With PBE+D3(BJ), we obtain for As2Te (P4/nmm) a volume of the conventional unit cell (6 atoms) of 146.7 Å³.
Calculations on Bi$_{2}$Te$_{3}$ (bismuth(III) telluride) (R$\bar{3}$m) with LDA yield a conventional cell volume (hexagonal axes, 15 atoms) of 497.9 Å³.
With LDA, we obtain for LaYO$_{2}$F$_{2}$ (P4mm) a cell volume (Z = 1) of 84.35 Å³ and a volume per atom of 14.06 Å³.
With r2SCAN, we obtain for NpRh$_{4}$Zn$_{3}$ (P4/mmm) a cell volume of 118.9 Å³ and a number of formula units Z of 1.
Calculations on SrAgIn (Imm2) with PBEsol yield a cell volume V of 317.7 Å³ and a number of formula units Z of 4.
With r2SCAN+U, we obtain for MnFe$_{2}$CrO$_{6}$ (P1) a cell volume V (10 atoms) of 100.4 Å³.
With r2SCAN+rVV10, we obtain for Ba$_{3}$GeCl$_{2}$ (C2/m) a volume of the conventional unit cell of 864.0 Å³ and a number of formula units Z of 4.
With r2SCAN+rVV10, we obtain for Pb$_{2}$SeTe (Pmn2$_{1}$) a unit cell volume of 255.7 Å³ and a number of formula units Z of 2.
With PBEsol, we obtain for B1 zirconium mononitride a volume of the conventional unit cell (8 atoms) of 94.35 Å³.
Calculations on Sc$_{2}$Co$_{2}$MnFeGe$_{4}$ (C222) with r2SCAN (remark: not the ground state) yield a conventional cell volume (Z = 2) of 308.9 Å³.
Calculations on HfNiGe (F$\bar{4}$3m) with PBEsol yield a cell volume of 193.4 Å³ and a number of atoms in the cell of 12.
Calculations on MgZn$_{2}$Te$_{3}$ (I$\bar{4}$m2) with HSE06 yield a volume of the conventional unit cell (12 atoms) of 366.7 Å³.
Calculations on Mg2HfZrO6 (P4/mmm) with PBE yield a volume of the conventional unit cell (10 atoms) of 136.6 Å³.
Calculations on ScRu$_{2}$P$_{2}$ (I4/mmm) with rSCAN yield a volume of the unit cell of 147.1 Å³ and a number of formula units Z of 2.
Calculations on MoAg$_{3}$ (Pmmm) with HSE06 yield a volume of the conventional unit cell (4 atoms) of 67.92 Å³.
With vdW-DF3-opt2, we obtain for inverse spinel cobalt gallate (Imma) a cell volume of 289.8 Å³ and a number of atoms in the cell of 28.
Calculations on Ni2RhAl3 (P3m1) with PBEsol yield a unit cell volume (Z = 1) of 78.19 Å³.
With PET-OMAD-S+D3(BJ) (machine-learned potential), we obtain for MoSeTe (Pm) a unit cell volume of 126.0 Å³ and a number of atoms in the cell of 6.
With PBE, we obtain for LiCuS (F$\bar{4}$3m) a conventional cell volume (Z = 4) of 172.9 Å³.
With optPBE-vdW, we obtain for SrZn$_{3}$Al (I4mm) a unit cell volume of 213.9 Å³ and a number of formula units Z of 2.
With SevenNet-0 (machine-learned potential), we obtain for rock-salt scandium antimonide a volume of the conventional unit cell (Z = 4) of 206.8 Å³ and a volume per atom of 25.85 Å³.
With HSE06, we obtain for Cd$_{2}$GeO$_{4}$ (cadmium orthogermanate) (I4/mmm) a unit-cell volume (Z = 2) of 159.9 Å³.
Calculations on V$_{3}$Mo$_{2}$ (R$\bar{3}$m) with HSE06 yield a unit cell volume (hexagonal axes, Z = 3) of 208.7 Å³ and a volume per atom of 13.91 Å³.
With r2SCAN+SOC, we obtain for BaMg2AgIn (I4mm) a cell volume V of 283.9 Å³, a number of atoms in the cell of 10 and a volume per atom of 28.39 Å³.
With mBEEF, we obtain for Sn4Pb2STe5 (P3m1) a unit cell volume (12 atoms) of 380.3 Å³.
With r2SCAN+rVV10, we obtain for BaGa2ZrCl8 (P2/m) a unit-cell volume of 349.0 Å³ and a number of atoms in the cell of 12.
Calculations on ZrNbGa (P4/nmm) with SevenNet-l3i5 (machine-learned potential) yield a cell volume V (6 atoms) of 114.4 Å³.
Calculations on CaGaSi (P$\bar{6}$m2) with r2SCAN+rVV10 yield a conventional cell volume of 127.8 Å³, a number of atoms in the cell of 6 and a volume per atom of 21.30 Å³.
With r2SCAN+rVV10, we obtain for Sr6Sn2NF (Fm-3m) a unit cell volume of 1119 Å³, a number of formula units Z of 4 and a volume per atom of 27.98 Å³.
Calculations on BeGeN$_{2}$ (Pm) with HSE06 yield a volume of the unit cell (12 atoms) of 109.4 Å³.
With HSEsol, we obtain for Cs2PbCl4 (I4/mmm) a unit cell volume of 538.0 Å³, a number of formula units Z of 2 and a volume per atom of 38.43 Å³.
Calculations on AlB2-type TaB2 (P6/mmm) with r2SCAN+D4 yield a volume of the conventional unit cell of 27.15 Å³ and a number of atoms in the cell of 3.